monoclinic potassium hexaiodotellurate (space group P2₁/c), antimony-on-tellurium substitution, μi fixed by the host's decomposition phases by r2SCAN+rVV10 with HSE06 band edges → formation energy with Fermi level at valence band top (charge -1) 1.40 eV
K3BAs2 (space group C2/c), interstitial As, in the growth that favours it most by r2SCAN+rVV10 with HSE06 band edges (remark: further charges may be stable) → formation energy with Fermi level at valence band top (charge +2) 2.00 eV, formation energy with Fermi level at valence band top (charge +1) 1.58 eV, formation energy with Fermi level at valence band top (charge 0) 1.32 eV, formation energy with Fermi level at valence band top (charge -1) 2.75 eV
beta-gallium oxide (space group C2/m), iridium-on-gallium substitution, 4i site, fractional coordinates 0.34, 0, 0.19, growth regime where this defect forms most readily by r2SCAN with HSE06 band edges (remark: further charges may be stable) → formation energy with Fermi level at valence band top (charge +2) -2.73 eV
alpha-germanium, sodium at an interstitial site, at the chemical potential limit most favorable to the defect by r2SCAN with HSE06 band edges → formation energy with Fermi level at valence band top (charge +1) 1.10 eV, formation energy with Fermi level at valence band top (charge 0) 1.86 eV
CaSnO3 (space group Pnma), Ca vacancy, in the growth that favours it most by r2SCAN with HSE06 band edges (remark: further charges may be stable) → formation energy with Fermi level at valence band top (charge +4) 2.23 eV, formation energy with Fermi level at valence band top (charge +2) 1.79 eV, formation energy with Fermi level at valence band top (charge +1) 3.39 eV, formation energy with Fermi level at valence band top (charge 0) 4.60 eV, formation energy with Fermi level at valence band top (charge -1) 5.46 eV, formation energy with Fermi level at valence band top (charge -2) 7.20 eV
triclinic Ge₄Se₃S (space group P1̄), titanium-on-germanium substitution, 2i site, fractional coordinates 0.24, 0.62, 0.62, growth regime where this defect forms most readily by r2SCAN+rVV10 with HSE06 band edges → formation energy with Fermi level at valence band top (charge +2) 1.55 eV, formation energy with Fermi level at valence band top (charge +1) 1.49 eV, formation energy with Fermi level at valence band top (charge 0) 2.12 eV, formation energy with Fermi level at valence band top (charge -1) 3.32 eV, formation energy with Fermi level at valence band top (charge -2) 4.80 eV
monoclinic K₃NaTh₂O₆ (space group C2/c), potassium on the sodium site, at the chemical potential limit most favorable to the defect by r2SCAN with HSE06 band edges → formation energy with Fermi level at valence band top (charge 0) 0.24 eV
Sr2O(CN2) (space group R-3m), Sr vacancy, in the growth that favours it most by r2SCAN with HSE06 band edges → formation energy with Fermi level at valence band top (charge +2) 5.19 eV, formation energy with Fermi level at valence band top (charge -1) 6.13 eV, formation energy with Fermi level at valence band top (charge -2) 7.82 eV